r2SCAN meta-GGA run on SrPd2Au10 (Fmmm) finished: field gradient Vzz (Sr) = -1.79 ×10²¹ V/m², field gradient's asymmetry (Sr) = 0.73, quadrupole coupling size (Sr) = 13.2 MHz, highest NQR line (Sr) = 2.10 MHz, field gradient Vzz (Pd) = -5.55 ×10²¹ V/m², field gradient's asymmetry (Pd) = 0.56
r2SCAN meta-GGA run on tetragonal Ba2Pd4CuSb3 (P-4m2, #115) finished: field gradient Vzz (Ba) = 2.03 ×10²¹ V/m², field gradient's asymmetry (Ba) = 0.22, quadrupole coupling size (Ba) = 11.6 MHz, highest NQR line (Ba) = 5.85 MHz, field gradient Vzz (Cu) = 3.34 ×10²¹ V/m², field gradient's asymmetry (Cu) = 0.00
r2SCAN meta-GGA run on tetragonal SrNiIrB2 (I-4m2, #119) finished: field gradient Vzz (Sr) = -7.56 ×10²¹ V/m², field gradient's asymmetry (Sr) = 0.00, quadrupole coupling size (Sr) = 55.8 MHz, highest NQR line (Sr) = 9.29 MHz, field gradient Vzz (Ni) = -1.26 ×10²¹ V/m², field gradient's asymmetry (Ni) = 0.00
r2SCAN+rVV10 run on monoclinic Rb3YAc2Se6 (C2/m, #12) finished: field gradient Vzz (Y) = 0.82 ×10²¹ V/m², field gradient's asymmetry (Y) = 0.03, field gradient Vzz (Ac) = 12.4 ×10²¹ V/m², field gradient's asymmetry (Ac) = 0.00
r2SCAN+U run on monoclinic RbNpCl5 (C2/c, #15) finished: field gradient Vzz (Rb) = -0.94 ×10²¹ V/m², field gradient's asymmetry (Rb) = 0.85, quadrupole coupling size (Rb) = 3.03 MHz, highest NQR line (Rb) = 1.69 MHz
r2SCAN+rVV10 run on rhombohedral AcMg3P3 (R-3, #148) finished: field gradient Vzz (Ac) = -9.95 ×10²¹ V/m², field gradient's asymmetry (Ac) = 0.00, field gradient Vzz (Mg) = -0.71 ×10²¹ V/m², field gradient's asymmetry (Mg) = 0.41, quadrupole coupling size (Mg) = 3.41 MHz, highest NQR line (Mg) = 0.992 MHz
r2SCAN meta-GGA run on tetragonal CoPdZn2 (P4/mmm, #123) finished: field gradient Vzz (Co) = -0.95 ×10²¹ V/m², field gradient's asymmetry (Co) = 0.00, quadrupole coupling size (Co) = 9.62 MHz, highest NQR line (Co) = 2.06 MHz, field gradient Vzz (Pd) = 4.05 ×10²¹ V/m², field gradient's asymmetry (Pd) = 0.00
r2SCAN+rVV10 run on hexagonal CsK4AgP2 (P6_3/mmc, #194) finished: field gradient Vzz (P) = 2.10 ×10²¹ V/m², field gradient's asymmetry (P) = 0.00
r2SCAN meta-GGA run on orthorhombic Ca2PtGe (Amm2, #38) finished: field gradient Vzz (Ge) = -2.54 ×10²¹ V/m², quadrupole coupling size (Ge) = 12.0 MHz, highest NQR line (Ge) = 1.95 MHz
r2SCAN+rVV10 run on orthorhombic NaTl2PbBr5 (Cmc2_1, #36) finished: field gradient Vzz (Na) = -0.76 ×10²¹ V/m², field gradient's asymmetry (Na) = 0.95, quadrupole coupling size (Na) = 1.92 MHz, highest NQR line (Na) = 1.09 MHz, field gradient Vzz (Pb) = 5.51 ×10²¹ V/m², field gradient's asymmetry (Pb) = 0.99
r2SCAN+U+rVV10 run on orthorhombic Cs2VI2Cl4 (Immm, #71) finished: field gradient Vzz (Cs) = 3.61 ×10²¹ V/m², field gradient's asymmetry (Cs) = 0.27, quadrupole coupling size (Cs) = 0.299 MHz, highest NQR line (Cs) = 0.064 MHz, field gradient Vzz (V) = 7.39 ×10²¹ V/m², field gradient's asymmetry (V) = 0.48
r2SCAN meta-GGA run on ScHfAg (C2/m) finished: field gradient Vzz (Sc) = -1.92 ×10²¹ V/m², field gradient's asymmetry (Sc) = 0.47, quadrupole coupling size (Sc) = 10.2 MHz, highest NQR line (Sc) = 2.14 MHz, field gradient Vzz (Hf) = 14.2 ×10²¹ V/m², field gradient's asymmetry (Hf) = 0.16
r2SCAN meta-GGA run on cubic Sc2Ru6BC (Fm-3m, #225) finished: field gradient Vzz (C) = 0.00 ×10²¹ V/m²
r2SCAN meta-GGA run on rhombohedral La2Mg2Ni15 (R-3m, #166) finished: field gradient Vzz (La) = 11.6 ×10²¹ V/m², field gradient's asymmetry (La) = 0.00, quadrupole coupling size (La) = 57.9 MHz, highest NQR line (La) = 12.4 MHz, field gradient Vzz (Mg) = 2.21 ×10²¹ V/m², field gradient's asymmetry (Mg) = 0.00
r2SCAN meta-GGA run on tetragonal Mg4Pd5In (P4/mmm, #123) finished: field gradient Vzz (In) = -3.91 ×10²¹ V/m², field gradient's asymmetry (In) = 0.00, quadrupole coupling size (In) = 73.0 MHz, highest NQR line (In) = 12.2 MHz
r2SCAN+rVV10 run on C7H3KN2O6 (C2/c) finished: field gradient Vzz (K) = 2.70 ×10²¹ V/m², field gradient's asymmetry (K) = 0.40, quadrupole coupling size (K) = 3.94 MHz, highest NQR line (K) = 2.02 MHz, field gradient Vzz (N) = -2.40 ×10²¹ V/m², field gradient's asymmetry (N) = 0.05
r2SCAN meta-GGA run on Hf6MoZn5 (Cmmm) finished: field gradient Vzz (Mo) = 1.65 ×10²¹ V/m², field gradient's asymmetry (Mo) = 0.93, quadrupole coupling size (Mo) = 0.879 MHz, highest NQR line (Mo) = 0.235 MHz
r2SCAN+rVV10 run on triclinic C32H30Ag2N4O8 (P-1, #2) finished: field gradient Vzz (Ag) = -22.1 ×10²¹ V/m², field gradient's asymmetry (Ag) = 0.45
r2SCAN meta-GGA run on Fe3Co (I4/mmm) finished: field gradient Vzz (Co) = 0.76 ×10²¹ V/m², field gradient's asymmetry (Co) = 0.00, quadrupole coupling size (Co) = 7.70 MHz, highest NQR line (Co) = 1.65 MHz
r2SCAN meta-GGA run on monoclinic KAlWO5 (C2/c, #15) finished: field gradient Vzz (K) = 3.52 ×10²¹ V/m², field gradient's asymmetry (K) = 0.34, quadrupole coupling size (K) = 5.14 MHz, highest NQR line (K) = 2.62 MHz, field gradient Vzz (Al) = -0.86 ×10²¹ V/m², field gradient's asymmetry (Al) = 0.97
r2SCAN meta-GGA run on orthorhombic NbV5Ga2 (Pbam, #55) finished: field gradient Vzz (Nb) = 5.01 ×10²¹ V/m², field gradient's asymmetry (Nb) = 0.60, quadrupole coupling size (Nb) = 38.8 MHz, highest NQR line (Nb) = 6.26 MHz, field gradient Vzz (Ga) = 2.06 ×10²¹ V/m², field gradient's asymmetry (Ga) = 0.18
r2SCAN meta-GGA run on CaSc2Cu9 (R-3m) finished: field gradient Vzz (Ca) = 2.18 ×10²¹ V/m², field gradient's asymmetry (Ca) = 0.00, quadrupole coupling size (Ca) = 2.15 MHz, highest NQR line (Ca) = 0.460 MHz, field gradient Vzz (Sc) = 0.23 ×10²¹ V/m², field gradient's asymmetry (Sc) = 0.00
r2SCAN meta-GGA run on monoclinic LaAu(CO3)2 (C2/c, #15) finished: field gradient Vzz (La) = -15.0 ×10²¹ V/m², field gradient's asymmetry (La) = 0.60, quadrupole coupling size (La) = 74.8 MHz, highest NQR line (La) = 15.4 MHz, field gradient's asymmetry (C) = 0.32
r2SCAN+rVV10 run on orthorhombic Ge2SeS (Pmc2_1, #26) finished: field gradient Vzz (Se) = -10.9 ×10²¹ V/m², field gradient's asymmetry (Se) = 0.32, field gradient Vzz (S) = -6.83 ×10²¹ V/m², field gradient's asymmetry (S) = 0.08, quadrupole coupling size (S) = 11.5 MHz, highest NQR line (S) = 5.73 MHz
r2SCAN+rVV10 run on tetragonal Eu4AsSe3 (I4/mmm, #139) finished: field gradient Vzz (As) = -1.03 ×10²¹ V/m², field gradient's asymmetry (As) = 0.00, quadrupole coupling size (As) = 7.77 MHz, highest NQR line (As) = 3.89 MHz
r2SCAN meta-GGA run on hexagonal ScMnGe (P-62m, #189) finished: field gradient Vzz (Sc) = -0.66 ×10²¹ V/m², field gradient's asymmetry (Sc) = 0.96, quadrupole coupling size (Sc) = 3.51 MHz, highest NQR line (Sc) = 0.678 MHz, field gradient Vzz (Mn) = 2.42 ×10²¹ V/m², field gradient's asymmetry (Mn) = 0.36
r2SCAN meta-GGA run on MgHf2Pt9 (P4/mmm) finished: field gradient Vzz (Mg) = 0.15 ×10²¹ V/m², field gradient's asymmetry (Mg) = 0.00, quadrupole coupling size (Mg) = 0.730 MHz, highest NQR line (Mg) = 0.219 MHz, field gradient's asymmetry (Hf) = 0.00
r2SCAN meta-GGA run on orthorhombic Ca3PdGe3 (Cmcm, #63) finished: field gradient Vzz (Pd) = 4.84 ×10²¹ V/m², field gradient's asymmetry (Pd) = 0.45, quadrupole coupling size (Pd) = 77.3 MHz, highest NQR line (Pd) = 22.4 MHz
r2SCAN+rVV10 run on triclinic ZnInGaSe3S (P1, #1) finished: field gradient Vzz (Zn) = -0.87 ×10²¹ V/m², field gradient's asymmetry (Zn) = 0.67, quadrupole coupling size (Zn) = 2.58 MHz, highest NQR line (Zn) = 0.720 MHz, field gradient Vzz (In) = -0.98 ×10²¹ V/m², field gradient's asymmetry (In) = 0.70
r2SCAN+rVV10 run on NaLiHfCl6 (P-31c) finished: field gradient Vzz (Cl) = 6.33 ×10²¹ V/m², field gradient's asymmetry (Cl) = 0.54, quadrupole coupling size (Cl) = 12.5 MHz, highest NQR line (Cl) = 6.55 MHz
r2SCAN meta-GGA run on Rh3Si (Pnma) finished: field gradient Vzz (Si) = 3.74 ×10²¹ V/m², field gradient's asymmetry (Si) = 0.15
r2SCAN meta-GGA run on Ag3CuS2 (P1) finished: field gradient Vzz (Cu) = -7.81 ×10²¹ V/m², field gradient's asymmetry (Cu) = 0.06, quadrupole coupling size (Cu) = 41.5 MHz, highest NQR line (Cu) = 20.8 MHz